Simulation summary

Within r2SCAN+rVV10, aluminum nitride (11-20) [P6_3mc] on Lu2WO6(100) [P2/c] is found to have an interface separation energy of 1.57 J/m2, a shortest interatomic distance across the interface of 1.79 angstrom and an interface dipole (ID) of 1.10 eV.